First-principles data

Within DFT-LDA, NiAs-type titanium monosulfide is found to have a unit cell volume of 55.71 Å³ and a number of formula units Z of 2. Ga1 In1 S2 [P63mc] was studied in r²SCAN+D4, where its unit-cell volume equals 192.4 Å³ and its number of atoms in the cell equals 8. Within DFT (PBE), C2 Nb1 Ta1 [P4/mmm] is found to have a conventional cell volume (4 atoms) of 44.91 Å³. Within SevenNet-l3i5 (machine-learned potential), Cd1 Ga4 O8 Zn1 [F-43m] is found to have a conventional cell volume of 639.0 Å³ and a number of formula units Z of 4. Cd4 S3 Se1 [Cm] was studied in r2SCAN meta-GGA, where its unit cell volume equals 419.7 Å³ and its number of formula units Z equals 2. Within HSE06 hybrid DFT, Ir2 O6 Y1 [P-31m] is found to have a unit cell volume of 111.3 Å³, a number of atoms in the cell of 9 and a volume per atom of 12.37 Å³. Hf11 N12 [P-3m1] was studied in DFT (PBEsol), where its unit cell volume (Z = 1) equals 265.7 Å³. Within DFT (PBE), B2 Co3 Lu1 [P6/mmm] is found to have a conventional cell volume of 63.84 Å³, a number of atoms in the cell of 6 and a volume per atom of 10.64 Å³. BaZrSi2O7 [C2] was studied in rigid-ion Morse (force field), where its volume of the conventional unit cell (22 atoms) equals 296.2 Å³. 2H-molybdenum diselenide [P63/mmc] was studied in SCAN, where its unit-cell volume (6 atoms) equals 127.6 Å³. Hf3 N2 Pb2 [R-3m] was studied in r2SCAN meta-GGA, where its conventional cell volume (hexagonal axes) equals 388.5 Å³ and its number of atoms in the cell equals 21. Within mBEEF, Cd1 Mg3 P3 Rb1 [Pmm2] is found to have a unit-cell volume (Z = 1) of 197.1 Å³ and a volume per atom of 24.64 Å³. Within PBE+D3(BJ), AlOCl (aluminum oxychloride) [Pmmn] is found to have a unit cell volume of 89.58 Å³ and a number of atoms in the cell of 6. Within r2SCAN meta-GGA, CaLaMnNbO6 [P21] is found to have a unit cell volume (20 atoms) of 255.0 Å³. Within SevenNet-0 (machine-learned potential), ST12 germanium is found to have a cell volume (12 atoms) of 257.5 Å³. Within r2SCAN meta-GGA, Cu1 Ga1 O4 Tm1 [R3m] is found to have a unit cell volume (hexagonal axes, Z = 3) of 249.3 Å³.